the KTaO₃/PbSn₀.₅Ti₀.₅O₃ heterojunction, pseudomorphic on PbSn₀.₅Ti₀.₅O₃(001) was studied in a dielectric-dependent hybrid+SOC (remark: this method failed a lab check: barrier for electrons), where its conduction-band edge of the second layer above that of the first layer equals 0.418 eV.

monoclinic ordered Ba₀.₁₂₅Sr₀.₇₅Ca₀.₁₂₅ [C2/m] was studied in r2SCAN, where its avg. Bader vol. (Ba) equals 53.3 Å3, its avg. Bader vol. (Sr) equals 53.2 Å3 and its avg. Bader vol. (Ca) equals 75.2 Å3.

Within HSE06, with r2SCAN's spin-orbit correction, tetragonal BaSrMgTeO₆ [P4/nmm] (wavelength: 213, thickness: 1200, diameter: 40, bias: 3, gap: HSE06, bands: semilocal) is found to have a calculated photodiode Eg of 4.35 eV.

Within r2SCAN, La3TeO6Cl3 [P63/m] is found to have an E_above_hull of 0.0 meV atom⁻¹, a cohesive energy Ec of 5.49 eV per atom, a mass density of 5.78 g/cc and a formation enthalpy with spin-orbit coupling of -2.796 eV per atom.